DFT results

According to SevenNet-0 (machine-learned potential), Au7In2Ga2 in C2/m has a conventional cell volume of 451.9 Å³, a number of atoms in the cell of 22 and a volume per atom of 20.54 Å³.

According to r²SCAN+rVV10, Sn2SSe in Pmn2_1, no. 31 has a volume of the unit cell of 208.0 Å³ and a number of formula units Z of 2.

At the HSE06 level, NiAu2 in I4/mmm, no. 139 shows a volume of the unit cell of 90.81 Å³ and a number of atoms in the cell of 6.

At the HSE06 level, MgCuZn in Pm, no. 6 shows a unit cell volume (6 atoms) of 92.59 Å³ and a volume per atom of 15.43 Å³.

According to WC, InSn2 in I4/mmm, no. 139 has a volume of the conventional unit cell (Z = 2) of 160.4 Å³.

According to r²SCAN+rVV10, C14H19NO5S in P2_1, no. 4 has a unit cell volume (Z = 2) of 735.2 Å³.

At the LDA level, rock salt strontium oxide in Fm-3m, no. 225 shows a unit cell volume of 130.0 Å³ and a number of atoms in the cell of 8.

According to PBEsol, Nb3Ru3GeSi2 in P-62m, no. 189 has a volume of the conventional unit cell of 132.8 Å³ and a number of atoms in the cell of 9.

According to HSE06, MoIrCo3Ni3 in P-4m2, no. 115 (remark: doubtful) has a volume of the unit cell of 99.50 Å³ and a number of atoms in the cell of 8.

At the r²SCAN level, Ca3IrC4 in C2/m, no. 12 shows a volume of the unit cell of 258.1 Å³, a number of atoms in the cell of 16 and a volume per atom of 16.13 Å³.

At the PET-OMat-S (machine-learned potential) level, Ta5Ni in P4/mmm, no. 123 shows a volume of the unit cell (6 atoms) of 102.1 Å³ and a volume per atom of 17.01 Å³.

According to r²SCAN, PrNiHg in Cmcm, no. 63 has a unit cell volume of 265.0 Å³ and a number of atoms in the cell of 12.